Within DFT (r2SCAN), MnCo5Ge3 (space group P63/mcm, no. 193) is found to have a quadrupole coupling size (Ge) of 38.2 MHz and a highest NQR line (Ge) of 6.33 MHz.
Within Meep, on r2SCAN with the gap of HSE06, SrSc2S4 (space group Pnma, no. 62) is found to have a wire-grid extinction ratio at 193 nm of 31.2 dB and a wire-grid transmittance at 193 nm of 27 %.
Li3V2O4F2 (space group P21/m, no. 11) was studied in r2SCAN+U, where its mean electron effective mass equals 7.60 m_e.
TaCo2Ni (space group P4/mmm, no. 123) was studied in DFT (r2SCAN), where its log moment slope with log volume equals 1.90 and its hydrostatic bulk modulus equals 250 GPa.
Within r2SCAN+rVV10 shifted to the HSE06 gap, COSCl2 (space group P21/c, no. 14) is found to have a refractive index at long wavelengths of 1.83, an electronic permittivity of 3.36, a refractive index at 589 nm of 1.87, a birefringence at long wavelengths of 0.475, a birefringence at 589 nm of 0.523 and a Abbe number of 29.
The (10-10) surface of Nb2CS MAX phase (space group P63/mmc, no. 194) (S (out of Nb2S) termination above 2 Nb (out of Nb2S) and 2 C) was studied in DFT (r2SCAN), where its surface energy equals 1.52 J/m2.
Within r2SCAN+U, NiCr3(PO4)6 (space group P1, no. 1) is found to have a density of 3.17 g/cm³.
NiV2(PO4)3 (space group P-1, no. 2) was studied in r2SCAN+U, where its net magnetic moment equals 0.17 μB/atom.
Fe3CuN (space group Pm-3m) was studied in DFT (r2SCAN), where its net magnetic moment equals 1.60 μB/atom.
Experimentally, CdSe (P63mc) has a band gap of 1.75 eV (n-type). Within TPSS, wurtzite cadmium(II) selenide (space group P63mc, no. 186) (+0.75% uniaxial strain along [11-20]) is found to have a theoretical band gap of 0.81 eV.
ZnInON (space group Pmc21, no. 26) was studied in DFT (r2SCAN), where its electron Frohlich coupling equals 0.304, its electron polaron binding equals 18 meV, its electron polaron mass equals 0.091 m_e, its hole Frohlich coupling equals 1.69, its hole polaron binding equals 104 meV and its hole polaron mass equals 2.9 m_e.
TmPdAs (space group Pnma, no. 62) was studied in r2SCAN with spin–orbit coupling (remark: The undoped crystal's own electrons and holes change the coefficient by 10 μV/K or more up to 10¹⁹ per cm³ at 300 K, up to 10²⁰ at 600 K and up to 10²⁰ at 900 K, and the second set's often at heavier doping and lower temperature too. Those values, of which some even have their sign reversed, hang on the gap, and on giving electrons and holes the same relaxation time. r2SCAN usually makes a gap too narrow. In the DFT code and without spin-orbit coupling, HSE06 gives these bands no gap), where its undoped Seebeck coefficient (a, 300 K) equals -45 μV/K, its undoped Seebeck coefficient (a, 600 K) equals -80 μV/K, its undoped Seebeck coefficient (a, 900 K) equals -80 μV/K, its undoped Seebeck coefficient (b, 300 K) equals 15 μV/K, its undoped Seebeck coefficient (b, 600 K) equals 14 μV/K and its undoped Seebeck coefficient (b, 900 K) equals 9 μV/K.
Within DFT (r2SCAN), La2HfRh4As3 (space group P-4m2) is found to have a quadrupole coupling size (Hf) of 859 MHz and a highest NQR line (Hf) of 184 MHz.
Within DFT (r2SCAN), Pb3ZrTi2O9 (space group Cm, no. 8) is found to have a refractive indices for light polarised (at θ = 76° from z and φ = 180° from x) of 2.394, a refractive indices for light polarised (at θ = 14° from z and φ = 0° from x) of 2.465 and a refractive indices for light polarised (along b) of 2.465.
Ir(111) on HfO2(101) (tetragonal zirconia structure) was studied in r2SCAN+rVV10, where its spacing equals 2.06 Å.
MgRh4Al3 (space group Cmmm) was studied in PBEsol+DMFT, where its largest lasting moment of a d shell in the paramagnet equals 0.032 μB, its largest instantaneous moment of a d shell equals 1.088 μB and its mass enhancement of the quasiparticles equals 1.076.
HfS2 on InSe was studied in r2SCAN+rVV10 with HSE06 band edges, where its electron barrier from the lower sheet into the upper equals -0.776 eV.
V3B7O13I (space group F-43c, no. 219) was studied in r2SCAN+U, where its theoretical least direct gap equals 1.63 eV.
Within hybrid DFT (HSE06), Na2PtC6N6 (space group P-31m, no. 162) (+1% biaxial strain in the (0001) plane) is found to have a strain normal to the (0001) plane of -0.967 %.
Within r2SCAN+rVV10, boron monosulfide (space group R3m, no. 160) is found to have an electron mass (in the ab plane) of 0.30 m_e and an electron mass (along c) of 2.6 m_e.
LiNi3O4 (space group C2/m, no. 12) (start: r²SCAN+U) was studied in spin-polarised G₀W₀@r2SCAN+U (with PBEsol+U's spin-orbit coupling added), where its splitting of the conduction edge between the spins by G0W0 from r2SCAN+U with spin-orbit coupling equals 1.45 eV and its margin from the conduction edge up to the lowest empty d level by G0W0 from r2SCAN+U with spin-orbit coupling equals 0.00 eV.
Within PET-OMat-S (machine-learned potential), TaCu3 (space group P4/mmm, no. 123) (remark: doubtful) is found to have a formation energy of 0.36 eV/atom.
CsFeMoF6 (space group Imma, no. 74) was studied in r2SCAN+U, where its Curie Weiss temperature equals -69 K.
MnCoIr2 (space group I4/mmm, no. 139) was studied in DFT (r2SCAN), where its volume equals 13.3 Å³/atom.